Calculated properties

| Formula | Space group | System | Method | Remark | Result |
|---|---|---|---|---|---|
| RbVF4·2H2O | C2/c, no. 15 | - | r2SCAN+U shifted to the HSE06 gap | - | onset of direct absorption at 1 per μm 6.94 eV; theoretical onset above band gap 3.20 eV; onset of direct absorption at 10 per μm 7.47 eV; direct absorption at 589 nm 0.00 per μm; efficiency of an ideal solar cell 0.5 μm thick by direct absorption 0.1 % |
| Ti3Mn2 | P4/mmm | - | r2SCAN | - | resistivity times mean free path along worst axis 31.4 ×10⁻¹⁶ Ω m²; spin polarisation of current -36 % |
| Mg2WO5 | Cmcm, no. 63 | - | PBEsol | - | median energy of the optical transitions 6.430 eV |
| melt-quenched amorphous tantalum niobium oxide (Ta0.76Nb0.24O2.5) | - | - | r2SCAN+rVV10 | a learned potential made the glass; this method failed its lab check; its conductivities tend to be low | Allen-Feldman thermal conductivity (600 K) 0.810 W/(m K) |
| TaPd9Al2 | P4/mmm, no. 123 | - | r2SCAN | - | elastic constant (C11) 257 GPa; elastic constant (C12) 165 GPa; elastic constant (C13) 159 GPa; elastic constant (C33) 245 GPa; elastic constant (C44) 105 GPa; elastic constant (C66) 109 GPa |
| Y2AgInTe4 | R3m | - | r2SCAN+rVV10 | - | net magnetic moment 0.0 μB per atom |
| La3Pt4In2Ge2 | P-3m1, no. 164 | - | r2SCAN | - | formation energy -1.0 eV per atom |
| La2O2(O2) | Amm2, no. 38 | - | r2SCAN | - | bulk modulus 103 GPa |
| diamond (carbon) | - | lattice vacancy adjacent to a substitutional B impurity | r2SCAN | B_C–v_C(-3) may not be converged | transition level above valence band (-2/-3) 4.58 eV |
| BaNb2O4 | Pbcm, no. 57 | free carriers (electrons) | r2SCAN+SOC | The undoped crystal's own electrons and holes change the coefficient by 10 μV/K or more up to 10¹⁸ per cm³ at 900 K, and the second set's often at heavier doping and lower temperature too. Those values hang on the gap, and on giving electrons and holes the same relaxation time. r2SCAN usually makes a gap too narrow | Seebeck coefficient at 300 K (doping 1e+18 per cm³) -664 μV/K; Seebeck coefficient at 300 K (doping 1e+19 per cm³) -466 μV/K; Seebeck coefficient at 300 K (doping 1e+20 per cm³) -270 μV/K; Seebeck coefficient at 300 K (doping 1e+21 per cm³) -94 μV/K |
| MgPtIn | P-62m, no. 189 | - | r2SCAN | - | width of hyperbolic range 0.00 eV; mean interband ε2 from 800 to 2500 nm 63 |
| SnGeAs2Se2 | Pnna, no. 52 | - | BEEF-vdW | - | formation energy -0.2 eV per atom |
| KTbS2 | R-3m, no. 166 | - | r2SCAN+rVV10 | - | electron density of states mass 1.4 m_e; effective density of conduction states at 300 K 4e+19 per cm³; distance to the next conduction band 2.61 eV; hole mass 0.85 m_e; hole density of states mass 1.7 m_e; effective density of valence states at 300 K 5.4e+19 per cm³ |
| SrMg2Cu | Cmcm, no. 63 | - | r2SCAN | - | elastic constant (C11) 52.8 GPa; elastic constant (C12) 26.0 GPa; elastic constant (C13) 30.9 GPa; elastic constant (C22) 39.4 GPa; elastic constant (C23) 19.5 GPa; elastic constant (C33) 65.2 GPa |
| NaLi4Cu3F12 | Im-3 | - | r2SCAN | - | net magnetic moment 0.1 μB per atom |
| Ti2V2Pd | I4/mmm, no. 139 | - | r2SCAN | - | nearest neighbours (V–V) 2.56 Å; nearest neighbours (Ti–V) 2.68 Å; nearest neighbours (Ti–Pd) 2.74 Å |
| SrLa2B18 | P4/mmm, no. 123 | - | r2SCAN | - | resistivity times mean free path along worst axis 34.4 ×10⁻¹⁶ Ω m² |
| Ca2MnTe3 | Cmcm, no. 63 | - | r2SCAN+rVV10 | - | elastic constant (C11) 75.0 GPa; elastic constant (C12) 25.6 GPa; elastic constant (C13) 15.1 GPa; elastic constant (C22) 59.0 GPa; elastic constant (C23) 17.0 GPa; elastic constant (C33) 43.0 GPa |
| Ba3FeSbO7 | I4mm, no. 107 | - | r2SCAN | - | density 6.42 g/cm³; energy above competing phases 2 meV/atom; cohesive energy 5.20 eV/atom |
| SbNO | Cc | - | PET-MAD-S 1.6 (machine-learned potential) | - | lowest optical phonon at the zone centre (negative if imaginary) 142.1 cm⁻¹ |
| LaCu2AsP | I4mm | on the lattice of LaRu2AsP | HSE12s+SOC | - | theoretical band gap 0.0 eV |
| Ni2PtMn | P4/mmm, no. 123 | constrained to the Ni2PtPd lattice | PBEsol | - | density of states within about 0.2 eV of the Fermi level 1.100 states/eV per atom; mean Fermi velocity 2.633 10⁵ m/s; spin polarisation near the Fermi level 12.14 %; largest spin moment on one atom 3.468 μB |
| YNi4PSe4 | C2/m | - | r2SCAN+rVV10 | - | density 6.12 g/cm³; energy above competing phases 75 meV/atom; cohesive energy 4.63 eV/atom; states at Fermi level 0.47 per eV per atom |
| BeGaAsTe | Pmn21 | - | r2SCAN+rVV10 | - | bulk modulus 39 GPa |